DFT results

* Cs6BaF8 (Fm-3m), temperature: 300: Boltzmann equation in PET-MAD, on a structure that the potential relaxed and DFT didn't average fractional linewidth Γ/ω at room temperature from the phonon BTE with an ML potential 15.05 %
* Fe₈Co₃ZnO₁₆ (P4̄m2), temperature: 300: Boltzmann equation in PET-OMat, on a structure that the potential relaxed and DFT didn't average fractional linewidth Γ/ω at room temperature from the phonon BTE with an ML potential 1.61 %, off-diagonal fraction κ_OD/κ_L at room temperature (phonon Boltzmann transport, MLFF) 3.84 %, four-phonon scattering fraction for heat-carrying phonons at room temperature (BTE, MLIP) 3.9 %, phonon MFP at 50% of cumulative κ_L at room temperature from the Boltzmann transport equation with an MLIP 139.8 nm